Calculations on 193Ir Mössbauer spectroscopy of monoclinic La3RhIr in C2/m with DFT (r2SCAN) yield an Ir isomer shift δ (vs. Ir metal) of 3.37 mm/s.

Calculations on tetragonal YAg2GaS4 in I-4 with DFT (r2SCAN) yield a heat of formation of -1.0 eV per atom.

With HSE06 + SOC, we obtain for the interface of In0.9375Ga0.0625As0.5625P0.4375 with In0.75Al0.25As, coherently strained to (110)-oriented InP a CBO (In0.75Al0.25As relative to In0.9375Ga0.0625As0.5625P0.4375) of 0.145 eV, a VBO (In0.9375Ga0.0625As0.5625P0.4375 relative to In0.75Al0.25As) of -0.049 eV, a calculated Eg(In0.9375Ga0.0625As0.5625P0.4375) of 0.804 eV and a calculated Eg(In0.75Al0.25As) of 0.900 eV.

Calculations on monoclinic LaNiSi in P21/c with DFT (r2SCAN) yield an ε″ (interband, 0.5 eV) of 59, an ε″ (interband, 0.75 eV) of 38, an ε″ (interband, 1 eV) of 28, an ε″ (interband, 1.25 eV) of 27, an ε″ (interband, 1.5 eV) of 23 and an ε″ (interband, 2 eV) of 18.

With r2SCAN+rVV10, we obtain for hexagonal Ca3PtSn3Bi2 in P-62m a Vzz at the Bi nucleus of -71.5 ×10²¹ V/m², a bismuth electric field gradient (EFG) asymmetry parameter of 0.00, a Bi quadrupolar coupling magnitude of 729 MHz and a highest pure quadrupole resonance frequency of bismuth of 122 MHz.

Calculations on InSe(0001) [P-6m2] covered by InGaO3(0001) [P63/mmc] with r2SCAN+rVV10 with HSE06 band edges yield a VBO (InGaO3 relative to InSe) of -1.33 eV and a CBO (InGaO3 relative to InSe) of 0.86 eV.

Calculations on triclinic WTe3O12 in P-1 with DFT (r2SCAN) yield a mean Bader charge on tungsten atoms of 3.25 e, a mean Bader charge on tellurium atoms of 3.58 e and a mean Bader charge on oxygen atoms of -1.17 e.

With r2SCAN+rVV10 shifted to the HSE06 gap, we obtain for C14H20CaO2 in Fdd2 a lowest photon energy with direct absorption coefficient α_dir ≥ 1 μm⁻¹ of 5.07 eV, a calculated blueshift of the absorption onset from the bandgap of 0.06 eV, a lowest photon energy with direct absorption coefficient α_dir ≥ 10 μm⁻¹ of 5.25 eV, a coefficient of direct absorption for 589 nm light of 0.00 per μm and a limiting efficiency of a 0.5-micrometre-thick solar cell based on the direct absorption spectrum of 0.0 %.

Calculations on monoclinic Rb2Sc2ZrTe6 in C2/m with r2SCAN+rVV10 yield a mean Bader charge on rubidium atoms of 0.79 e, a mean Bader charge on scandium atoms of 1.70 e, a mean Bader charge on zirconium atoms of 1.86 e and a mean Bader charge on tellurium atoms of -1.14 e.

Calculations on the Sm/InAlP2(110) contact with DFT (r2SCAN) yield an interfacial energy of -2.54 J m-2.

Calculations on trigonal tribarium dinitride (Ba3N2) in P-3m1 with r2SCAN+rVV10 yield a real permittivity ε′ at 633 nm of 2.4 and an imaginary part of the relative permittivity at 633 nm of 5.0.

With hybrid DFT (HSE06), we obtain for monoclinic MgCdHgCuO4 in Cm a largest local spin magnetic moment μ_spin of 0.741 μ_B.